Computed values

Compound  Symmetry  Method  Unit-cell volume (hexagonal axes) [Å³]  Number of formula units Z
rhombohedral Ag2BiSbSe4  R-3m, No. 166  r2SCAN+rVV10  573.6  3